Calculated properties

When ScSbO4 (space group Cmmm) is calculated with r2SCAN meta-GGA, the bulk modulus is 193 GPa.
When LaY2Si6 (space group P6/mmm) is calculated with r2SCAN meta-GGA (remark: elastically unstable), the elastic constant (C11) is 109 GPa, the elastic constant (C12) is 111 GPa, the elastic constant (C13) is 53.8 GPa, the elastic constant (C33) is 128 GPa and the elastic constant (C44) is 59.4 GPa.
When Au2CuIn4 (space group R-3m) (on the lattice of Au2CuSn4) is calculated with HISS, the density of states within about 0.2 eV of the Fermi level is 0.333 states/eV per atom.
We ran r2SCAN meta-GGA on the (0 1 1) facet of orthorhombic B2CN (space group Pmma, no. 51) and found that its surface energy is 2.1 J/m².
When tetragonal FeCu5Pt2 (space group I4/mmm, no. 139) is calculated with DFT (PBEsol) (remark: not the ground state), the formation energy is -0.1 eV per atom.
When a configurationally random alloy of PtxTi1−xSe2 (x = 0.857) (space group P-3m1, no. 164) is calculated with r2SCAN+rVV10, the mean nearest neighbour distances (Pt–Se) is 2.51 Å and the mean nearest neighbour distances (Ti–Se) is 2.58 Å.
When monoclinic Ti3CuAl2 (space group P2/m, no. 10) is calculated with DFT (PBEsol), the lowest optical phonon at the zone centre (negative if imaginary) is 123.3 cm⁻¹, the electron-phonon coupling constant λ is 0.452 and the electrons' mean free path at 300 K is 3.334 nm.
When monoclinic Ca2Ni3O8 (space group C2/m, no. 12) is calculated with r2SCAN+U, the formation energy is -1.6 eV per atom.
We ran r2SCAN meta-GGA on BaTe3 (space group P-421m) and found that its bulk modulus is 26 GPa.
We ran r2SCAN meta-GGA on Zn2TiMoN4 (space group P63mc) and found that its net magnetic moment is 0.0 μB per atom.
We ran r2SCAN+rVV10 with HSE06 band edges on P6322 BaAl2O4(0001) on R3m InSe(0001) and found that its valence offset (film less substrate) is -1.16 eV and its conduction offset (film less substrate) is 3.35 eV.
When monoclinic RbCeGaS4 (space group P21/m, no. 11) is calculated with r2SCAN+rVV10, the energy above hull is 71 meV/atom, the cohesive energy is 4.47 eV/atom and the density is 3.91 g/cm³.